Simulation summary

r²SCAN with HSE06 band edges predicts that manganese incorporated on the zinc sublattice in zinc aluminate spinel (space group Fd-3m) (at the allowed chemical potentials that minimize its formation energy) has a formation energy with Fermi level at valence band top (charge +3) of -3.58 eV, a formation energy with Fermi level at valence band top (charge +2) of -3.08 eV and a formation energy with Fermi level at valence band top (charge +1) of -2.09 eV.
r²SCAN+rVV10 gives C11H10O2 (space group P-1) a distance to the next valence band of 0.61 eV.
r²SCAN+rVV10 predicts that RbPbPaS4 (space group Imma) has a calculated band gap of 1.44 eV.
DFT (r2SCAN) gives Hf2Mn3Si (space group P63/mmc) a shear modulus of 104 GPa and a Young's modulus of 238 GPa.